Simulation summary

Within r2SCAN+rVV10, Ca2Ti3O8 (C2/m) is found to have a net magnetic moment per f.u. of 0.00 μ_B. CdIn2SiAs4 (I-4) was studied in r2SCAN+rVV10, where its net magnetic moment per f.u. equals 0.00 μ_B.